DFT results

Q: What does r2SCAN+rVV10 give for tetragonal Hg₂CaBa₂ (P4/mbm, no. 127)?
A: The total magnetic moment per formula unit is 0.69 μB.

Task: estimate the DFT (PBEsol) result for CaIrO3 (R-3) (remark: other calculations of this phase find no net moment).
Answer: magnetic moment 0.65 μB/formula unit

Task: estimate the HSEsol result for spinel-type BeP₂N₄.
Answer: total spin moment 0.00 μB/formula unit

Q: What does HSE06+D3 give for monoclinic Al₂S₃ (Cc, no. 9)?
A: The magnetic moment is 0.00 μB/formula unit.

Task: estimate the DFT (r2SCAN) result for orthorhombic Mn₂Fr₂Br₅Cl (Amm2, no. 38) (remark: not the ground state).
Answer: net moment 10.0 μB/formula unit

Task: estimate the DFT (PBE) result for CuCr2S4 (Fd-3m).
Answer: net magnetic moment 5.05 μB per formula unit

Q: What does DFT (PBE) give for rhombohedral Tl₂Pd₃Se₂ (R3̄m, no. 166)?
A: The total magnetic moment is 0.00 μB/formula unit.

Task: estimate the DFT (r2SCAN) result for orthorhombic Th₂LuSiC (Cmcm, no. 63).
Answer: net magnetisation per formula unit 0.00 μ_B

Task: estimate the r2SCAN+U result for triclinic TiVP₂O₈ (P1, no. 1).
Answer: total magnetic moment per formula unit 1.00 μB

Q: What does r2SCAN+U+rVV10 give for orthorhombic Ta₂CoO₇ (C222, no. 21)?
A: The net magnetic moment is 0.00 μB per formula unit.

Task: estimate the DFT (r2SCAN) result for orthorhombic Ir₅MgB₄ (Cmmm, no. 65).
Answer: net magnetic moment 0.00 μB per formula unit

Q: What does WC give for tetragonal CoCrVTa (I4/mmm, no. 139) (remark: another spin order may be lower)?
A: The total spin moment is 0.96 μB per formula unit.